Computed values

[DFT-HSE06] KNa2RbSSe (Imm2, #44): unit cell volume = 688.1 Å³, number of formula units Z = 4
[DFT-r2SCAN] CF2Sc2 (R-3m, #166): unit cell volume (hexagonal axes, 15 atoms) = 202.3 Å³
[PET-OMAD-S (machine-learned potential)] ordered Al0.8Ga0.2P0.8Sb0.2 (Cm, #8): cell volume (20 atoms) = 436.4 Å³
[DFT-PBEsol] ordered Sn0.5Si0.5O2 (I41md, #109): volume of the conventional unit cell = 240.9 Å³, number of atoms in the cell = 24
[DFT-PBEsol] BaMo2O8Tl2 (R-3m, #166): conventional cell volume (hexagonal axes, 39 atoms) = 684.5 Å³
[DFT-r2SCAN] NdCuAl3 (I4mm): conventional cell volume (10 atoms) = 188.6 Å³
[CHGNet 0.3.0 (machine-learned potential)] brookite TiO2 (Pbca): volume of the unit cell = 265.1 Å³, number of formula units Z = 8
[DFT (LDA)] YAuSe2 (R-3m): volume of the conventional unit cell (hexagonal axes, Z = 3) = 337.4 Å³